Sn2Ge5Si [Ama2] by GFN1-xTB (tight binding) => unit cell volume 822.3 Å³, number of formula units Z 4
InBi [P4/nmm] by PET-OMAD-S (machine-learned potential) => unit cell volume (Z = 2) 116.1 Å³
AlReSi [I4mm, tetragonal] by r²SCAN => unit cell volume 80.76 Å³, number of atoms in the cell 6
C22F14 [C2/m, monoclinic] by HSE06+D3 => cell volume V (72 atoms) 910.9 Å³, volume per atom 12.65 Å³